Calculated properties

DFT-r2SCAN gives Bi1 Ga2 In1 P2 (Cm) (remark: without LO-TO splitting) a top zone-centre optical mode of 354 cm^-1.
DFT-HSE06 predicts that the (10-10) surface of BaAl2O4 (P6322) (ending in Ba2O2 over Al2O, from the bulk band edges) has a surface ionization potential (IP) of 5.84 eV.
r²SCAN with spin–orbit coupling gives holes in Pb3SnTe4 (Pm-3m) (remark: The undoped crystal's own electrons and holes change the coefficient by 10 μV/K or more up to 10¹⁹ per cm³ at 300 K, up to 10²⁰ at 600 K and up to 10²⁰ at 900 K, and the second set's often at heavier doping and lower temperature too. Those values, of which some even have their sign reversed, hang on the overlap, and on giving electrons and holes the same relaxation time. r2SCAN can close a real gap. HSE06 gives these bands no gap) a Seebeck coefficient at 900 K and a carrier concentration of 1e+18 cm⁻³ of -23 μV/K, a Seebeck coefficient at 900 K and a carrier concentration of 1e+19 cm⁻³ of 4 μV/K, a Seebeck coefficient at 900 K and a carrier concentration of 1e+20 cm⁻³ of 165 μV/K and a Seebeck coefficient at 900 K and a carrier concentration of 1e+21 cm⁻³ of 105 μV/K.
DFT-r2SCAN predicts that Ag1 S1 Se1 Y1 (Cmm2) ([010] axis strained uniaxially by +1.5%) has a strain energy of 1.418 meV per atom and a uniaxial stress (+ tensile, − compressive) of 1.299 GPa.
MVS predicts that MgAlInSiO6 (R3) has a hole effective mass mh* harmonically averaged over directions of 2.058 m0.
r²SCAN+rVV10 gives the hexagonal BN (0001)/PdP₂O₆ (210) interface a work of separation of 0.219 J/m^2, a minimum atom–atom distance between film and substrate of 2.61 Å and a potential step due to the interface dipole of -1.16 eV.
DFT-r2SCAN gives Fe1 Ni3 Se4 (P-43m) a wavelength of the dip in reflectivity of 570 nm and a minimum reflectance of the dip of 33 %.
DFT-HSE06 gives Pb1 Se3 (P2₁/m) a calculated band gap of 0.49 eV.